Within r2SCAN+rVV10, CuSe6F2 (P-1) is found to have an effective mass of holes at 19° to the b-axis of 0.93 mₑ, an effective hole mass along a direction tilted 14° from the normal to the b–c plane of 3.6 mₑ and a hole effective mass at 15 degrees from the direction perpendicular to the ab plane of 4.5 mₑ.